DFT results

MgCd2TeO6 (Fm-3m) by DFT-PBE => conventional cell volume (Z = 4) 487.3 Å³, volume per atom 12.18 Å³
ErCrO3 (Pnma) by r²SCAN+U => conventional cell volume 214.6 Å³, number of formula units Z 4
hexagonal I1 La2 Re2 (P63/mmc, hexagonal) by r²SCAN+rVV10 => conventional cell volume (Z = 2) 285.1 Å³, volume per atom 28.51 Å³
tetragonal Ag1 Ba2 Fe1 O4 (P4/mmm, tetragonal) by DFT-r2SCAN => conventional cell volume 133.9 Å³, number of atoms in the cell 8
fluorite cerium dioxide by DFT-r2SCAN => conventional cell volume 160.8 Å³, number of formula units Z 4
hexagonal tantalum phosphide (P-6m2, hexagonal) by PET-OMat-S (machine-learned potential) => conventional cell volume (Z = 1) 31.86 Å³
tetragonal Au1 O1 Rb1 (I4/mmm, tetragonal) by MACE-MPA-0 (machine-learned potential) => conventional cell volume (24 atoms) 608.2 Å³, volume per atom 25.34 Å³
SrCa2Ag2 (I4/mmm) by DFT-r2SCAN => conventional cell volume 318.3 Å³, number of atoms in the cell 10, volume per atom 31.83 Å³
rhombohedral Cr1 F4 Sn1 (R3, rhombohedral) by DFT-PBE => conventional cell volume (hexagonal axes) 921.8 Å³, number of atoms in the cell 54, volume per atom 17.07 Å³
orthorhombic Os1 Re1 (Pmma, orthorhombic) by SG4 => conventional cell volume (4 atoms) 56.73 Å³
orthorhombic Al9 Mo2 Nb1 (Fmmm, orthorhombic) by PET-OMAD-S (machine-learned potential) => conventional cell volume 723.6 Å³, number of formula units Z 4
tetragonal Mn3 N3 Ti1 (P4/mmm, tetragonal) by DFT-r2SCAN => conventional cell volume 143.4 Å³, number of atoms in the cell 14